Calculated properties

When the (112) surface of Sr7GeN6 (Pbcn) (ending in 2 Sr (out of Sr3N) over SrN (out of Sr3N) and Sr) is calculated with r²SCAN, the surface energy is 0.9 J/m².
We ran r²SCAN on Au6GaPd2 (P-1) and found that its field gradient Vzz (Pd) is 4.93 ×10²¹ V/m², its field gradient's asymmetry (Pd) is 0.27, its quadrupole coupling size (Pd) is 78.6 MHz, its highest NQR line (Pd) is 23.3 MHz, its field gradient Vzz (Ga) is -6.53 ×10²¹ V/m² and its field gradient's asymmetry (Ga) is 0.40.